DFT results

Within r2SCAN, CuTl<sub>3</sub>F<sub>6</sub> (C2/m, no. 12) is found to have a unit cell volume (Z = 4) of 684.8 Å³.